Calculated properties

r2SCAN+rVV10 predicts that trigonal WMoTeSeS$_2$ (space group P3m1) has a DOS at the Fermi level (SOC included) of 0.06 per eV per atom.
DFT-r2SCAN predicts that orthorhombic MnIrP (space group Pnma) has a DOS at the Fermi level (SOC included) of 0.42 per eV per atom and an E$_{coh}$ (SOC) of 4.93 eV per atom.
DFT-r2SCAN predicts that cubic WFe$_4$Ru (space group F-43m) has a DOS at the Fermi level (SOC included) of 1.02 per eV per atom and an E$_{coh}$ (SOC) of 5.22 eV per atom.
DFT-r2SCAN gives orthorhombic W$_5$CrIr$_6$ (space group Immm) a DOS at the Fermi level (SOC included) of 0.47 per eV per atom and an E$_{coh}$ (SOC) of 6.91 eV per atom.
DFT-r2SCAN predicts that orthorhombic TlCuSbS$_3$ (space group Cmcm) has a DOS at the Fermi level (SOC included) of 0.51 per eV per atom.
DFT-r2SCAN predicts that cubic TiFeNiSn (space group F-43m) has a DOS at the Fermi level (SOC included) of 0.55 per eV per atom.
r2SCAN+U predicts that trigonal CrPaAsO$_6$ (space group P-31c) has a DOS at the Fermi level (SOC included) of 0.08 per eV per atom.
DFT-r2SCAN predicts that tetragonal TaNb$_{14}$Au (space group P4/mmm) has a DOS at the Fermi level (SOC included) of 0.91 per eV per atom.
DFT-r2SCAN gives monoclinic Y$_2$Co$_2$Sn$_2$C (space group C2/m) a DOS at the Fermi level (SOC included) of 0.53 per eV per atom.
DFT-r2SCAN predicts that ScHfZnAl (space group P4mm) has a DOS at the Fermi level (SOC included) of 0.35 per eV per atom and an E$_{coh}$ (SOC) of 4.14 eV per atom.
DFT-r2SCAN gives monoclinic Au$_8$Ge$_2$Bi (space group C2/m) a DOS at the Fermi level (SOC included) of 0.35 per eV per atom.
r2SCAN+rVV10 gives La4SbS3 (space group Pmmm) a DOS at the Fermi level (SOC included) of 0.52 per eV per atom.